First-principles data

cesium gallium hydride CsGaH2 [Pnma, #62] by DFT (r2SCAN) => net magnetic moment 0.00 μB/formula unit
calcium vanadium oxide CaV3O8 [P2_1/m, #11] by HLE16 => net magnetic moment 1.00 μB/formula unit
Fe-Pd-Ni compound FePd2Ni3 [P4mm, #99] by vdW-DF (remark: another spin order may be lower) => magnetic moment 5.29 μB/formula unit
RbLi2AsSe4 [I-42m, #121] by r2SCAN+rVV10 => magnetic moment 0.00 μB/formula unit
L10 CoPt [P4/mmm] by DFT (PBE) => total moment μ_tot 2.28 μB per formula unit
Co-Ag-Ni-Al compound CoAg2NiAl4 [Pmmm, #47] by DFT (r2SCAN) (remark: another spin order may be lower) => total magnetic moment 0.80 μB/formula unit
Mn-Sn compound MnSn4 [I4/mmm, #139] by r2SCAN+rVV10 => net moment per formula unit 3.44 μB
DyAgTe2 [P-421m] by DFT (PBEsol) (remark: other calculations of this phase find no net moment) => magnetic moment 4.94 μB/formula unit
RbAuSnPo3 [P4cc] by r2SCAN+rVV10 => net moment 0.00 μB/formula unit
Ti-Pd compound Ti3Pd5 [P4/mmm, #123] by DFT (r2SCAN) => net moment 0.00 μB/formula unit
lithium tantalum niobium oxide Li4TaNb3O12 [R3, #146] by r2SCAN+rVV10 => magnetic moment per formula unit 0.00 μB
Mn3Pd [P-6m2] by DFT (r2SCAN) (remark: doubtful; another spin order may be lower) => magnetic moment 4.20 μB per formula unit